Simulation summary

## C₁₄Si₈₆ glass (mass density 2.503 g cm⁻³)
r²SCAN+rVV10 results
remark: a learned potential made the glass
pressure: -0.1 GPa

## Si₀.₇₆H₀.₂₄ glass (mass density 2.240 g cm⁻³)
r²SCAN+rVV10 results
remark: a learned potential made the glass
pressure: 4.8 GPa

## C₀.₇₅H₀.₂₅ glass (mass density 2.478 g cm⁻³)
r²SCAN+rVV10 results
remark: a learned potential made the glass
pressure: 8.9 GPa